When Zr2Pt3 [Cmcm] is calculated with r²SCAN, the nearest neighbours (Zr–Pt) is 2.76 Å.
When the Ti-Co-Pt compound Ti4Co2Pt3 [P-3m1, no. 164] is calculated with r²SCAN, the nearest neighbours (Ti–Pt) is 2.48 Å and the nearest neighbours (Ti–Co) is 2.65 Å.